With DFT (r2SCAN), we obtain for Ta<sub>5</sub>Sb<sub>4</sub> (space group I4/m) a total magnetization of 0.00 μB per formula unit.
Calculations on Ta<sub>3</sub>Te<sub>2</sub> (space group I4/mmm) with r2SCAN+rVV10 yield a total magnetization of 0.00 μB per formula unit.
With DFT (r2SCAN), we obtain for RuBa<sub>2</sub>O<sub>6</sub> (space group C2/m) (remark: the magnetic order is undecided) a total magnetization of 2.65 μB per formula unit.
Calculations on PbLiF<sub>3</sub> (space group Pnma) with hybrid DFT (HSE06) yield a total magnetization of 0.00 μB per formula unit.
Calculations on Ga<sub>2</sub>PtRh<sub>4</sub>Fe (space group P4/mmm) with DFT (PBEsol) (remark: another spin order may be lower) yield a total magnetization of 3.92 μB per formula unit.
Calculations on Hg<sub>3</sub>Tl<sub>2</sub>Ge<sub>2</sub>Te<sub>8</sub> (space group C2) with r2SCAN+rVV10 yield a total magnetization of 0.00 μB per formula unit.
With DFT (r2SCAN), we obtain for DyPdGa (space group Pnma) (remark: 4f moments left out) a total magnetization of 0.00 μB per formula unit.
With DFT (r2SCAN), we obtain for IrNbSi (space group Pnma) a total magnetization of 0.00 μB per formula unit.
Calculations on ScSbNi<sub>2</sub>O<sub>6</sub> (space group R3) with r2SCAN+rVV10 (remark: not the ground state) yield a total magnetization of 4.0 μB per formula unit.
With DFT (r2SCAN), we obtain for VHfO<sub>4</sub> (space group Imma) a total magnetization of 0.00 μB per formula unit.
Calculations on caesium hexafluoroosmate(V) (CsOsF<sub>6</sub>) (space group R-3m) with hybrid DFT (HSE06) (remark: other calculations of this phase find no net moment) yield a total magnetization of 3.00 μB per formula unit.
With PBE+U, we obtain for Mn<sub>2</sub>Pb<sub>3</sub>Ge<sub>4</sub>O<sub>14</sub> (space group P321) (remark: another spin order may be lower) a total magnetization of 8.00 μB per formula unit.